Simulation summary

| Compound | Space group | Theory | Remark | Highest-frequency Γ mode without LO–TO splitting [cm-1] |
|---|---|---|---|---|
| AgNa2Br3 | Immm, #71 | DFT-r2SCAN | without LO-TO splitting | 162 |